DFT results

orthorhombic HfZr3Si4 (Pmma) / MACE-MPA-0 (machine-learned potential) / conventional cell volume 288.9 Å³ / number of formula units Z 2
hcp Ni / DFT (PBEsol) / conventional cell volume 20.81 Å³ / number of atoms in the cell 2